Formula & Symmetry & Functional & Volume of the unit cell [Å³] & Number of atoms in the cell \\
\hline
GaAl$_2$P$_3$ & P$\bar{3}$m1, No. 164 & vdW-DF2 & 225.1 & 12 \\